First-principles data

NaBi2 in Fd-3m, K_Na, 12.5% K substitution / PBEsol (remark: doubtful) / near-Fermi-level density of states (DOS, window half-width ≈ 0.4 eV) 0.296 states/eV per atom
Ag2Zn2ThSiO4(AsO4)2 in C2/c / HSE06 / computed smallest direct gap 3.09 eV
Hf12HgTl2Pb4B6Bi3 in Pmm2 / r2SCAN+rVV10 / density ρ 12.32 g/cm^3 / formation energy with respect to competing phases 10 meV per atom / cohesive energy of the solid 5.63 eV per atom / density of states at the Fermi level 0.30 per eV per atom
Na2SiN2 in Ibam / r2SCAN shifted to the HSE06 gap / static index of refraction (electronic only) 1.85 / electronic dielectric constant 3.42 / refractive index n (λ = 589 nm) 1.88 / Δn (long-wavelength limit) 0.130 / birefringence at 589 nm 0.136 / Abbe number (ν_d) 33